Calculated properties

- InGa3Al2P6 (P3m1): rSCAN unit-cell volume 254.1 Å³, number of atoms in the cell 12, volume per atom 21.17 Å³
- orthorhombic Tl<sub>2</sub>AlF<sub>5</sub> (Cmcm): r²SCAN unit-cell volume (Z = 4) 581.4 Å³
- cubic BiMn<sub>6</sub>O<sub>8</sub> (Fm-3m): r²SCAN unit-cell volume 721.8 Å³, number of formula units Z 4, volume per atom 12.03 Å³
- triclinic ZnCd<sub>3</sub>SSe<sub>2</sub>Te (P1): PET-OMat-S (machine-learned potential) unit-cell volume (8 atoms) 229.7 Å³
- rhombohedral HAsO<sub>3</sub> (arsenenic acid) (R-3): PBE+D3(BJ) unit-cell volume (hexagonal axes) 272.4 Å³, number of formula units Z 6
- tetragonal MnIrCoAl (P4<sub>2</sub>22): SevenNet-0 (machine-learned potential) unit-cell volume (Z = 4) 207.9 Å³
- rhombohedral KScTe<sub>2</sub> (R3m): r2SCAN+rVV10 unit-cell volume (hexagonal axes) 385.7 Å³, number of atoms in the cell 12
- monoclinic YTiCu<sub>3</sub>Pd<sub>3</sub> (Pm): PBEsol unit-cell volume 119.2 Å³, number of atoms in the cell 8
- rhombohedral Li<sub>3</sub>Tl<sub>3</sub>HgBr<sub>8</sub> (R-3m): r2SCAN+rVV10 unit-cell volume (hexagonal axes) 1284 Å³, number of atoms in the cell 45
- Ge8S3Se5 (C2/m): PBE unit-cell volume (32 atoms) 689.7 Å³
- tetragonal NbS<sub>2</sub> (niobium(IV) sulfide) (P4<sub>2</sub>/mnm): PBEsol unit-cell volume (6 atoms) 118.5 Å³
- tetragonal ZrNi<sub>2</sub>Si<sub>3</sub> (I4/mmm): r²SCAN unit-cell volume (24 atoms) 334.4 Å³, volume per atom 13.93 Å³
- Sb3Te2 (R-3m): rev-vdW-DF2 unit-cell volume (hexagonal axes) 473.6 Å³, number of formula units Z 3
- tetragonal Sc<sub>3</sub>AuIn<sub>2</sub> (P4/mmm): r²SCAN unit-cell volume (6 atoms) 128.5 Å³
- monoclinic CeRuSn (C2/m): r2SCAN+rVV10 unit-cell volume 270.1 Å³, number of atoms in the cell 12, volume per atom 22.51 Å³
- orthorhombic CaAl<sub>2</sub>Si<sub>2</sub>O<sub>7</sub>(OH)<sub>2</sub>·H<sub>2</sub>O (Cmcm): vdW-DF-cx unit-cell volume (Z = 4) 678.7 Å³